Cd6Si2N (Fm-3m), on the lattice of Mg6Si2N; HSE06 hybrid DFT; calculated bandgap 0.00 eV
orthorhombic ScCoSi$_2$ (Cmcm); r2SCAN meta-GGA; plasma frequency 3.27 eV; Fermi velocity v$_F$ (rms) 4.93 ×10⁵ m/s; bulk resistivity × electron mean free path 25.3 ×10⁻¹⁶ Ω m²; smallest intraband plasma frequency 2.99 eV; maximum plasma frequency 3.56 eV; ρλ along the most favorable axis 22.3 ×10⁻¹⁶ Ω m²
tetragonal Zr$_2$Pd$_2$GaSb (I$\bar{4}$2d); r2SCAN meta-GGA; C$_{11}$ 192 GPa; C$_{12}$ 102 GPa; C$_{13}$ 100 GPa; C$_{33}$ 189 GPa; C$_{44}$ 68.5 GPa; C$_{66}$ 68.5 GPa
monoclinic Cu$_2$ZnSiSeS$_3$ (Cm), (1 1 0) face, outermost layer half a plane of Zn, subsurface S, from the bulk band edges; HSE06 hybrid DFT; surface electron affinity 3.61 eV